Calculated properties

DyGaPd2 in Pnma, #62
functional: DFT (r2SCAN)
unscreened Drude plasma frequency ħω_p: 3.57 eV
lowest unscreened intraband plasma energy over electric-field directions: 2.96 eV
lowest bulk plasmon energy: 12.72 eV
−ε1/ε2 at 633 nm: 0.13
total solar absorptance of an opaque surface: 43 %
daylight transmittance of a 10 nm film: 28 %

Ga3Ni4 in R-3, #148
functional: DFT (r2SCAN)
unscreened Drude plasma frequency ħω_p: 4.94 eV
lowest unscreened intraband plasma energy over electric-field directions: 4.52 eV
lowest bulk plasmon energy: 17.29 eV
−ε1/ε2 at 633 nm: 0.36
total solar absorptance of an opaque surface: 39 %
daylight transmittance of a 10 nm film: 40 %

AlPt6Sn in P4/mmm, #123
functional: DFT (r2SCAN)
unscreened Drude plasma frequency ħω_p: 2.81 eV
lowest unscreened intraband plasma energy over electric-field directions: 2.72 eV
lowest bulk plasmon energy: 18.79 eV
total solar absorptance of an opaque surface: 41 %
daylight transmittance of a 10 nm film: 11 %
hyperbolic window width: 0.00 eV

Hf2Pd3Au4 in C2/m
functional: DFT (r2SCAN)
unscreened Drude plasma frequency ħω_p: 3.56 eV
lowest unscreened intraband plasma energy over electric-field directions: 3.17 eV
lowest bulk plasmon energy: 11.51 eV
total solar absorptance of an opaque surface: 48 %
daylight transmittance of a 10 nm film: 23 %
hyperbolic window width: 0.00 eV

AcTl3 in Pm-3m, #221
functional: DFT (r2SCAN)
unscreened Drude plasma frequency ħω_p: 5.68 eV
lowest bulk plasmon energy: 10.71 eV
−ε1/ε2 at 633 nm: 1.1
total solar absorptance of an opaque surface: 24 %
daylight transmittance of a 10 nm film: 27 %
⟨ε2^inter⟩ (800–2500 nm): 49

LaMg6Ga2 in P4/mmm
functional: DFT (r2SCAN)
unscreened Drude plasma frequency ħω_p: 4.79 eV
lowest bulk plasmon energy: 12.05 eV
−ε1/ε2 at 633 nm: 0.56
total solar absorptance of an opaque surface: 28 %
daylight transmittance of a 10 nm film: 17 %
hyperbolic window width: 0.00 eV

AlBi2Sc6 in P-62m, #189
functional: DFT (r2SCAN)
unscreened Drude plasma frequency ħω_p: 1.61 eV
lowest unscreened intraband plasma energy over electric-field directions: 1.39 eV
lowest bulk plasmon energy: 13.67 eV
total solar absorptance of an opaque surface: 54 %
daylight transmittance of a 10 nm film: 36 %
hyperbolic window width: 0.00 eV

Y3MgIr3Zn2 in Amm2
functional: DFT (r2SCAN)
unscreened Drude plasma frequency ħω_p: 3.51 eV
lowest unscreened intraband plasma energy over electric-field directions: 3.29 eV
lowest bulk plasmon energy: 13.96 eV
−ε1/ε2 at 633 nm: 0.16
total solar absorptance of an opaque surface: 40 %
daylight transmittance of a 10 nm film: 21 %

MoPdZr6 in I4/mmm, #139
functional: DFT (r2SCAN)
unscreened Drude plasma frequency ħω_p: 3.70 eV
lowest unscreened intraband plasma energy over electric-field directions: 3.02 eV
lowest bulk plasmon energy: 15.79 eV
−ε1/ε2 at 633 nm: 0.16
total solar absorptance of an opaque surface: 36 %
daylight transmittance of a 10 nm film: 18 %

CaIr2In3 in Cmcm
functional: DFT (r2SCAN)
unscreened Drude plasma frequency ħω_p: 3.66 eV
lowest unscreened intraband plasma energy over electric-field directions: 3.17 eV
lowest bulk plasmon energy: 11.75 eV
−ε1/ε2 at 633 nm: 0.03
total solar absorptance of an opaque surface: 44 %
daylight transmittance of a 10 nm film: 37 %

Ba2NRhZn in P4/mmm, #123
functional: r2SCAN+rVV10
unscreened Drude plasma frequency ħω_p: 4.06 eV
lowest unscreened intraband plasma energy over electric-field directions: 3.88 eV
lowest bulk plasmon energy: 10.29 eV
−ε1/ε2 at 633 nm: 0.09
total solar absorptance of an opaque surface: 45 %
daylight transmittance of a 10 nm film: 40 %

AlBaSi in P-6m2, #187
functional: DFT (r2SCAN)
unscreened Drude plasma frequency ħω_p: 3.37 eV
lowest unscreened intraband plasma energy over electric-field directions: 2.29 eV
lowest bulk plasmon energy: 11.21 eV
interband absorption edge: 0.69 eV
total solar absorptance of an opaque surface: 61 %
daylight transmittance of a 10 nm film: 38 %

Fe2Pt3Zn in P4/mmm, #123
functional: DFT (r2SCAN)
unscreened Drude plasma frequency ħω_p: 6.43 eV
lowest unscreened intraband plasma energy over electric-field directions: 6.30 eV
−ε1/ε2 at 633 nm: 0.04
total solar absorptance of an opaque surface: 37 %
daylight transmittance of a 10 nm film: 18 %
hyperbolic window width: 0.00 eV

Hf6MnRu5 in Immm, #71
functional: DFT (r2SCAN)
unscreened Drude plasma frequency ħω_p: 4.44 eV
lowest unscreened intraband plasma energy over electric-field directions: 4.34 eV
lowest bulk plasmon energy: 12.99 eV
total solar absorptance of an opaque surface: 48 %
daylight transmittance of a 10 nm film: 18 %
hyperbolic window width: 0.00 eV

AgAs4Ca2Pd3 in P-4m2, #115
functional: DFT (r2SCAN)
unscreened Drude plasma frequency ħω_p: 3.96 eV
lowest unscreened intraband plasma energy over electric-field directions: 2.95 eV
lowest bulk plasmon energy: 14.02 eV
−ε1/ε2 at 633 nm: 0.93
total solar absorptance of an opaque surface: 40 %
daylight transmittance of a 10 nm film: 53 %

AgPtScY in P4mm, #99
functional: DFT (r2SCAN)
unscreened Drude plasma frequency ħω_p: 5.56 eV
lowest unscreened intraband plasma energy over electric-field directions: 5.13 eV
lowest bulk plasmon energy: 11.86 eV
−ε1/ε2 at 633 nm: 0.55
total solar absorptance of an opaque surface: 40 %
daylight transmittance of a 10 nm film: 50 %